Simulation summary

ordered Ge0.75Si0.25 (space group P-6m2) | Tersoff (force field) | cell volume V (8 atoms): 175.5 Å³
LiSrSb (lithium strontium antimonide) (space group P6_3/mmc) | r²SCAN | cell volume V (6 atoms): 169.1 Å³
CuZn2InSe4 (space group I-42m) | HSE06+D3 | cell volume V (16 atoms): 367.2 Å³
VNi3 (space group Pmmn) | r²SCAN | cell volume V: 86.88 Å³ | number of formula units Z: 2
SbO(AsO4) (space group P212121) | r2SCAN+rVV10 | cell volume V: 392.0 Å³ | number of atoms in the cell: 28
zinc titanium nitride (space group R-3m) | r²SCAN | cell volume V (hexagonal axes): 117.6 Å³ | number of atoms in the cell: 12
LaY2Cu4Ge4 (lanthanum yttrium copper germanide) (space group Immm) | r²SCAN | cell volume V: 401.7 Å³ | number of atoms in the cell: 22
STeV (space group P3m1) | HSE06+D3(BJ) (remark: doubtful) | cell volume V (6 atoms): 126.9 Å³
GeSiSn2 (space group Pm) | r²SCAN | cell volume V: 222.7 Å³ | number of formula units Z: 2
Y-Ni-Al compound YNi7Al4 (space group Pm) | GGA-PBEsol | cell volume V (Z = 1): 155.1 Å³
AlB2-type CaSi2 (space group P6/mmm) | r²SCAN | cell volume V (Z = 1): 61.42 Å³ | volume per atom: 20.47 Å³
wollastonite-type calcium metagermanate | HSE | cell volume V: 437.4 Å³ | number of atoms in the cell: 30
Sr2Pd3Sb2 (strontium palladium antimonide) (space group C2/m) | r²SCAN | cell volume V (14 atoms): 337.3 Å³
1T-iron(II) iodide | RPBE | cell volume V (Z = 1): 127.9 Å³
TaNb3S8 (tantalum niobium sulfide) (space group P-6m2) | PBE+D3(BJ) | cell volume V: 225.4 Å³ | number of formula units Z: 1
CsGaO2 (cesium gallium oxide) (space group Fd-3m) | GGA-PBEsol | cell volume V (Z = 8): 592.9 Å³
barium arsenide (space group P-3m1) | LDA | cell volume V (5 atoms): 175.3 Å³
Nowotny–Juza lithium zinc arsenide | PET-MAD-S 1.6+D3(BJ) (machine-learned potential) | cell volume V (Z = 4): 200.2 Å³
InGaAl2P4 (indium gallium aluminum phosphide) (space group Cm) | MS1 | cell volume V: 349.6 Å³ | number of formula units Z: 2
MgZrBi (space group P4/nmm) | GGA-PBEsol | cell volume V: 143.2 Å³ | number of atoms in the cell: 6
copper peroxide (space group Fd-3m) | GGA-PBE | cell volume V (Z = 16): 570.3 Å³
PuH2Br (space group R-3m) | r2SCAN+rVV10 | cell volume V (hexagonal axes): 397.4 Å³ | number of formula units Z: 6
Cs3Li2Tl5O10 (cesium lithium thallium oxide) (space group P3m1) | r²SCAN | cell volume V: 324.2 Å³ | number of formula units Z: 1
V8Pd (space group I4/mmm) | MEAM (force field) | cell volume V (18 atoms): 252.8 Å³